Calculated properties

formula; symmetry; method; remark; result; lab value
Ba2InOsO6; Fm-3m; r²SCAN; -; Curie Weiss temperature -184 K; -
VRhPtZn; P4mm, No. 99; r²SCAN; -; Curie Weiss temperature 201 K; -
MgMn6Nb4O18; P3, No. 143; r2SCAN+U; -; Curie Weiss temperature -123 K; -
Ac3Al2CrO9; P-3m1, No. 164; r2SCAN+U; -; Curie Weiss temperature -25 K; -
Zr3Ti2Cu3; Immm, No. 71; r²SCAN; -; Curie Weiss temperature 145 K; -
GeV(BO3)2; R-3, No. 148; r2SCAN+U; -; Curie Weiss temperature -21 K; -
ScCoNiZn; F-43m, No. 216; r²SCAN; -; "Curie Weiss temperature -250 K; magnon bandwidth 258 meV; slowest magnon speed 57 km/s"; -
V2GaN; P63/mmc; r²SCAN; The state that began with all its spins parallel has lost its moments, and lies 10 meV per spin above this order in r2SCAN, which is far less than parallel spins do in the model. So its spins don't follow the model, and none of these values can be relied on; Curie Weiss temperature -438 K; -
double perovskite Sr2FeSbO6; P2_1/c, No. 14; r²SCAN; -; Curie Weiss temperature -292 K; -
RbGdFeO3; P2_1/m, No. 11; r²SCAN; -; Curie Weiss temperature -176 K; -
SrCo3O6; C2/m; r2SCAN+U; -; Curie Weiss temperature -23 K; -
Ag3V4S8; Cm, No. 8; r²SCAN; -; Curie Weiss temperature 699 K; -
ScVCl6; C2/c, No. 15; r2SCAN+U+rVV10; -; Curie Weiss temperature -0.52 K; -
Li5CrBr4Cl4; Cmmm, No. 65; r2SCAN+U; -; Curie Weiss temperature -3.4 K; -
Gd2(C2O4)(HPO3)2·4H2O; P-1, No. 2; r²SCAN; -; Curie Weiss temperature -0.48 K; -
Ni2Mn3O8; C2/m, No. 12; r²SCAN; -; "Curie Weiss temperature -231 K; magnon bandwidth 124 meV"; -
CaCuO2; Pnma; r²SCAN; -; Curie Weiss temperature -301 K; -
Tl3Cu2O4; C2/c, No. 15; r²SCAN; -; Curie Weiss temperature -29 K; -
Sr2Fe2Ge2N; C2/m; r²SCAN; -; Curie Weiss temperature -1450 K; -
TiBO3; C2/c, No. 15; r2SCAN+U; -; Curie Weiss temperature 26 K; -
YCoSn; C2/m, No. 12; r²SCAN; The state that began with all its spins parallel has lost its moments, and lies 5.8 meV per spin above this order in r2SCAN, which is far less than parallel spins do in the model. So its spins don't follow the model, and none of these values can be relied on; Curie Weiss temperature -95 K; -
Ti6Pd5Sb; Cmmm, No. 65; r²SCAN; -; "Curie Weiss temperature 280 K; magnon bandwidth 517 meV"; -
FeSb2Se4; C2/m, No. 12; r²SCAN; -; Curie Weiss temperature -70 K; -
Ba3Cr2TaO9; Ama2, No. 40; r2SCAN+U; -; Curie Weiss temperature 327 K; -
Mg2TaVO6; R3, No. 146; r2SCAN+U; -; Curie Weiss temperature -4.5 K; -
CsCr3Se3; P6_3/m, No. 176; r²SCAN; -; "Curie Weiss temperature -1440 K; magnon bandwidth 224 meV; slowest magnon speed 8.0 km/s"; -
LiMnTiF6; P321, No. 150; r2SCAN+U; -; Curie Weiss temperature -6.6 K; -
CrZrTaO6; P4_2nm, No. 102; r2SCAN+U; -; Curie Weiss temperature -8.6 K; -
Cd3MnCl8; R-3m, No. 166; r2SCAN+U+rVV10; -; Curie Weiss temperature -4.4 K; -
A-site ordered spinel LiInCr4O8; -; r2SCAN+U; -; Curie Weiss temperature -90 K; -
Cs2MnCl4; P21/m; r2SCAN+U+rVV10; -; Curie Weiss temperature -1.6 K; Cs2MnCl4 (alpha, orthorhombic, Pnma): Curie-Weiss temperature -4 K
V2OF7; Cm, No. 8; r2SCAN+U+rVV10; -; Curie Weiss temperature -0.76 K; -